Gd1.75In0.25O3 (Ia-3, No. 206), disordered solid solution by r2SCAN meta-GGA => average sphere-integrated spin moment magnitude per Gd atom 6.85 Bohr magnetons
ZnSiAsP (I212121, No. 24), Si-site vacancy by r²SCAN with HSE06 band edges (remark: further charges may be stable) => number of unpaired electrons in the +2 charge state 0.00, number of unpaired electrons in the +1 charge state 1, number of unpaired electrons in the 0 charge state 0.00, number of unpaired electrons in the -3 charge state 1
LiYBr4 (P2/m, No. 10) by HSE06 hybrid DFT => calculated E_g^dir 4.11 eV, calculated electronic band gap E_g with SOC included 4.02 eV
(PH4)(HI2) (Cm, No. 8) by HSE06 hybrid DFT => calculated bandgap 4.52 eV